Within DFT (LDA), trigonal Mo3Se2Te6Ti (P3m1, No. 156) ((0001) biaxial strain, ε = -1%) is found to have a calculated band gap of 0.0 eV. Within HISS, Cd2Hg2SeS3 (C2) is found to have a calculated band gap of 1.5 eV. Sr6FeN5 (P63/mcm) was studied in hybrid DFT (HSE06), where its calculated band gap equals 1.2 eV. Within hybrid DFT (HSE06), orthorhombic NpO3Sc (Pnma, No. 62) is found to have a calculated band gap of 3.1 eV. CrFeP (P-62m) was studied in hybrid DFT (HSE06), where its calculated band gap equals 0.0 eV. Within DFT (r2SCAN), cubic MnRuSbTi (F-43m, No. 216) is found to have a calculated band gap of 0.4 eV. orthorhombic GeK4P4Si (I222, No. 23) (uniaxial strain ∥ [001]: +2%, transverse dimensions constant) was studied in hybrid DFT (HSE06), where its calculated band gap equals 1.8 eV. Within hybrid DFT (HSE06), orthorhombic AgS4SnZr (Imma, No. 74) is found to have a calculated band gap of 0.0 eV. trigonal Cs3O8Ta2Y (P-3m1, No. 164) was studied in DFT (r2SCAN), where its calculated band gap equals 5.2 eV. Within DFT (r2SCAN), tetragonal BiPd4SbSn2 (I-4m2, No. 119) (in the Au4Sn2BiSb lattice) is found to have a calculated band gap of 0.0 eV. Within WC, V3MoRu2 (P4/mmm) is found to have a calculated band gap of 0.0 eV. tetragonal NbRu3VW (P4mm, No. 99) ((001) biaxial strain, ε = +0.8%) was studied in DFT (r2SCAN), where its calculated band gap equals 0.0 eV.